Calculated properties

| crystal | symmetry | functional | result | expt. |
|---|---|---|---|---|
| tetragonal rubidium thallium fluoride RbTl4F5 | I4/m | r²SCAN | ρ 7.61 g/cm^3; E_compound − E_competing phases 46 meV atom⁻¹; cohesion energy 3.38 eV atom⁻¹ | - |
| CaYHg2 | Fm-3m | GGA-PBEsol | ρ 8.85 g/cm^3; DOS at EF 0.60 per eV per atom | - |
| triclinic Ge3Mn5N8 | P1 | r²SCAN | ρ 5.36 g/cm^3; E_compound − E_competing phases 72 meV atom⁻¹; cohesion energy 4.51 eV atom⁻¹ | - |
| LiNbCoGa | F-43m | GGA-PBE | ρ 7.28 g/cm^3; E_compound − E_competing phases -38 meV atom⁻¹; cohesion energy 4.39 eV atom⁻¹ | - |
| hexagonal K3O7Si2Y | P63/mmc | r²SCAN | ρ 3.05 g/cm^3; E_compound − E_competing phases -59 meV atom⁻¹; cohesion energy 5.70 eV atom⁻¹ | - |
| orthorhombic yttrium iridium silicide YIrSi | Pnma | r²SCAN | ρ 9.56 g/cm^3; E_compound − E_competing phases -23 meV atom⁻¹; cohesion energy 6.45 eV atom⁻¹; DOS at EF 0.33 per eV per atom | - |
| ullmannite-type IrSSb | - | r²SCAN | ρ 10.26 g/cm^3; cohesion energy 4.80 eV atom⁻¹ | density = 10.5 g/cm³ (tolovkite) |
| orthorhombic lithium nickel iron oxide Li4Ni3Fe4O11 | Imm2 | r²SCAN+U | ρ 5.14 g/cm^3; E_compound − E_competing phases 64 meV atom⁻¹ | - |